Simulation summary

[r²SCAN+rVV10] ZnC4N4H2S6 (Pbcn): ΔE_f = 0.06 eV per atom
[HSE06] Ag1 Bi1 S4 Zr1 (Imma), (011) face, terminated by a half-occupied layer of Bi, with Ag beneath, from the bulk band edges: surface electron affinity (EA) = 3.93 eV
[r²SCAN+U] Ca2 Mo3 O8 (P63mc), at a temperature of 300 K: a-axis phonon thermal conductivity κ_ph = 7.5 W m⁻¹ K⁻¹, b-axis lattice thermal conductivity = 7.5 W m⁻¹ K⁻¹, κ_lat (c axis) = 5.0 W m⁻¹ K⁻¹
[r2SCAN] Ga2 Ni2 Zr1 (P4/nmm): ΔE_f = -0.49 eV per atom
[r2SCAN] Mo9 Se11 (P63/m): average Bader charge of Mo = 0.81 e, average Bader charge of Se = -0.66 e
[r²SCAN+D3(BJ)-ATM] Cs2 I4 Mg1 (I4/mmm): directional harmonic mean hole mass ⟨1/m_h*⟩⁻¹ = 0.900 m_0, highest Γ-point phonon frequency of the simulation cell = 171.7 cm^-1
[TASK] As2 Ga1 In4 P3 (R3m): calculated bandgap = 0.83 eV
[PET-OMAD-S (machine-learned potential)] Y2AuIn (P4/mmm): frequency of the lowest Γ-point optical mode (negative values denote imaginary frequencies) = 68.52 cm^-1
[PBE0] C4 O4 Ru1 (Ibam), B_C (site 1 of 2), substitution level 1/16: calculated gap between the highest occupied and lowest unoccupied levels = 0.000 eV
[LDA] KTl3I4 (Cmmm): V/N = 38.6 A^3/atom
[HSE06] Ge1 I2 Sm1 Y1 (P3m1) (remark: 4f levels left out): calculated bandgap = 0.47 eV
[r2SCAN] Al2 Hf1 Mo2 (P4/mbm): g(E_F) = 0.31 per eV per atom
[r²SCAN+rVV10 with HSE06 band edges] Fm-3m TiN(100) on P-421m BaS3(001) (remark: this method failed a lab check: a barrier's change between two metals on one substrate): Schottky barrier to the conduction band = 0.342 eV, Schottky barrier to the valence band = 2.11 eV
[PBEsol] Al2 In1 P2 Sb1 (Imm2): bulk modulus = 68 GPa
[r2SCAN] B2 Pd1 Rh4 (Ima2): magnetic moment = 0.07 μB/atom
[HSE06] beta-Ga2O3 (C2/m), Li_Ga–Ca_Ga pair (remark: shallow levels aren't counted): most negative stable charge state = -3 e